Formula; Symmetry; Theory; Elastic constant C11 [GPa]; Elastic constant C12 [GPa]; Elastic constant C13 [GPa]; Elastic constant C22 [GPa]; Elastic constant C23 [GPa]; Elastic constant C33 [GPa]
monoclinic CoHf2Si2; #12; DFT-r2SCAN; 318; 132; 85.2; 279; 100; 333
monoclinic MoTiZrO6; #7; r2SCAN+U; 277; 195; 164; 277; 164; 440